{"formula": "SrCa3Cu4", "sg": "P3m1", "xc": "DFT-PBEsol", "mean atomic volume [A^3/atom]": 26.6}
{"formula": "tetragonal VCrPt14", "sg": "P4/mmm", "xc": "DFT-r2SCAN", "Fermi-level density of states g(E_F) in the presence of SOC [per eV per atom]": 1.15, "E_coh with spin-orbit coupling [eV per atom]": 5.24}
{"formula": "Y2Mo3O12", "sg": "Pba2", "case": "at 300 K", "xc": "DFT-r2SCAN", "C_V per unit volume [MJ/(m³ K)]": 1.86}
{"formula": "RuPd3In4", "sg": "P4/mmm", "xc": "DFT-r2SCAN", "Im ε_inter at ħω = 3 eV": 7.9, "Im ε_inter at ħω = 5 eV": 8.3}
{"formula": "1T'-tantalum ditelluride", "sg": "C2/m", "xc": "r2SCAN+rVV10", "L* value": 69, "CIELAB red-green coordinate a*": 1, "b* coordinate in CIELAB colour space": 4, "C* value in CIELAB color space": 4}
{"formula": "rhombohedral FeCrO3", "sg": "R-3", "xc": "r2SCAN+U", "magnetic moment on the iron atom [μB]": 3.90, "magnetic moment on the chromium atom [μB]": -2.34, "magnetic moment on the oxygen atom [μB]": 0.18}
{"formula": "orthorhombic TiRu7O16", "sg": "Immm", "xc": "DFT-r2SCAN", "average volume of titanium atoms by Bader partitioning [Å3]": 7.0, "average volume of ruthenium atoms by Bader partitioning [Å3]": 10.6, "average volume of oxygen atoms by Bader partitioning [Å3]": 10.7}
{"formula": "rhombohedral NiHfF6", "sg": "R-3", "xc": "r2SCAN+U, at 300 K with vibrations", "r2SCAN+U volume at 300 K including vibrational effects [A^3/atom]": 14.72}
{"formula": "tetragonal Sr2Pt4SnSb3", "sg": "P-4m2", "xc": "DFT-r2SCAN", "intensity reflection coefficient at 450 nm [%]": 39, "intensity reflection coefficient at 550 nm [%]": 51, "intensity reflection coefficient at 633 nm [%]": 55, "intensity reflection coefficient at 650 nm [%]": 54}
{"formula": "monoclinic Fr4Rb3F8", "sg": "C2/m", "xc": "DFT-r2SCAN", "net magnetic moment μ [μB per atom]": 0.07}
{"formula": "cubic Li3TlMg4F12", "sg": "Im-3", "xc": "DFT-HSE06", "calculated bandgap energy [eV]": 6.84}
{"formula": "orthorhombic LiH2SI", "sg": "Pmma", "xc": "r2SCAN+rVV10", "modulus of the hydrogen nuclear quadrupole coupling e²Qq/h [MHz]": 0.135, "highest pure quadrupole resonance frequency of hydrogen [MHz]": 0.106, "V_zz(S) [×10²¹ V/m²]": -20.2, "EFG asymmetry parameter η at the S site": 0.64, "modulus of the sulfur nuclear quadrupole coupling e²Qq/h [MHz]": 33.9, "highest pure quadrupole resonance frequency of sulfur [MHz]": 18.1}
{"formula": "orthorhombic La3Si2", "sg": "Immm", "xc": "DFT-r2SCAN", "La 5d partial density of states at the Fermi level per eV per La atom": 0.91, "La 4f partial density of states at the Fermi level per eV per La atom": 0.090, "Si 3p partial density of states at the Fermi level per eV per Si atom": 0.14}
{"formula": "monoclinic ZrSeS", "sg": "P2_1/m", "xc": "r2SCAN+rVV10", "specific heat at constant volume at 298 K [J/g·K]": 0.343}
{"formula": "hexagonal SmPdCd", "sg": "P-62m", "xc": "DFT-r2SCAN", "Im ε_inter at ħω = 3 eV": 11, "Im ε_inter at ħω = 5 eV": 6.0}
{"formula": "Co2Ni", "sg": "Pnma", "xc": "DFT-r2SCAN", "theoretical density [g/cm^3]": 9.24, "formation energy with respect to competing phases [meV per atom]": 13, "cohesive energy (E_coh) [eV per atom]": 4.68, "total density of states (TDOS) at E_F [per eV per atom]": 0.68}
{"formula": "rhombohedral YScAu4Al2", "sg": "R-3m", "xc": "DFT-r2SCAN", "remark": "metallic, and in good metals electrons carry most of the heat", "B/G ratio": 3.67, "longitudinal sound velocity v_L [km/s]": 3.66, "transverse elastic wave velocity v_t [km/s]": 1.64, "average sound speed v_avg [km/s]": 1.85, "characteristic Debye temperature Θ [K]": 207, "κ_ph,min [W/mK]": 0.55}
{"formula": "tetragonal Sr2Ag3AuAl4", "sg": "P-4m2", "xc": "DFT-r2SCAN", "unscreened Drude plasma frequency ħω_p [eV]": 5.29, "unscreened plasma energy (minimum over polarisation directions) [eV]": 4.18, "lowest bulk plasmon energy [eV]": 9.62, "negative of the ratio of the real to the imaginary part of the permittivity at 633 nm": 0.98, "solar energy absorption of an opaque layer [%]": 28, "VLT (10 nm film) [%]": 33}
{"formula": "rhombohedral KNdTe2", "sg": "R-3m", "xc": "r2SCAN and r2SCAN+rVV10", "static dielectric constant": 12.8}
{"formula": "monoclinic Zr5SnSb2", "sg": "C2/c", "case": "point defect Zn(Sn), 1 out of 4", "xc": "AM05", "remark": "doubtful: it includes the strain energy of another functional's geometry", "energy of substitution [eV]": 0.06}
{"formula": "rhombohedral NaAuF6", "sg": "R-3", "xc": "vdW-DF-C09", "frequency of the lowest Γ-point optical mode (negative values denote imaginary frequencies) [1/cm]": 101.1}
{"formula": "monoclinic In15SnO24", "sg": "C2", "xc": "DFT-r2SCAN", "elastic constant C44 [GPa]": 63.7, "elastic constant C55 [GPa]": 62.2, "elastic constant C66 [GPa]": 62.0, "elastic constant C15 [GPa]": -0.3, "elastic constant C25 [GPa]": -0.3, "elastic constant C35 [GPa]": -0.1}
{"formula": "monoclinic HfSe2Br2", "sg": "C2/m", "xc": "evGW@r2SCAN", "remark": "doubtful: the step to a band edge, which was taken from another method's bands, may not hold here", "calculated smallest direct gap [eV]": 3.182}
{"formula": "tetragonal Sc4Ru3In", "sg": "P4/mmm", "case": "neutral point defect V(Ru) (site 2 of 3), 32-atom supercell, referenced to the pure elements", "xc": "DFT-r2SCAN", "E_form [eV]": 1.00}
{"formula": "tetragonal ScFe2P2", "sg": "I4/mmm", "xc": "DFT-r2SCAN", "G [GPa]": 127, "tensile modulus [GPa]": 311, "Poisson's ratio ν": 0.23, "theoretical density [g/cm^3]": 5.75, "bulk modulus under hydrostatic loading [GPa]": 191, "universal anisotropy index A^U": 0.07}
{"formula": "Fe5Pt4", "sg": "I4/mmm", "xc": "DFT-r2SCAN", "theoretical density [g/cm^3]": 14.18, "formation energy with respect to competing phases [meV per atom]": 61, "cohesive energy (E_coh) [eV per atom]": 5.37, "total density of states (TDOS) at E_F [per eV per atom]": 0.59}
{"formula": "monoclinic CoCu2", "sg": "C2/m", "xc": "PET-OMat-S (machine-learned potential)", "mean atomic volume [A^3/atom]": 11.6}
{"formula": "SrH2 (011) on a Ba4Ta2O9 (10-10) substrate", "xc": "r2SCAN+rVV10", "work of separation per unit area [J m⁻²]": 0.77, "minimum distance across the interface d_min [Å]": 2.52, "interface dipole potential [eV]": 1.82}
{"formula": "tetragonal Sc2MgPd", "sg": "P4/mmm", "xc": "DFT-r2SCAN", "volume-normalized absorption cross section of a small nanosphere in water (400–700 nm) [μm²/μm³]": 25, "volume-normalized absorption cross section of a small nanosphere in water (700–1350 nm) [μm²/μm³]": 7.0}
{"formula": "NiAs-type CoSe", "sg": "P63/mmc", "xc": "DFT-r2SCAN", "N(E_F) [per eV per atom]": 0.51}
{"formula": "Pd3Te2", "sg": "R32", "xc": "DFT-r2SCAN", "volume-normalized absorption cross section of a small nanosphere in water (400–700 nm) [μm²/μm³]": 26, "volume-normalized absorption cross section of a small nanosphere in water (700–1350 nm) [μm²/μm³]": 5.4}
{"formula": "YP", "sg": "F-43m", "xc": "r2SCAN+rVV10", "calculated bandgap energy [eV]": 1.89, "lab value": "YP (Fm-3m): band gap = 1.0 eV"}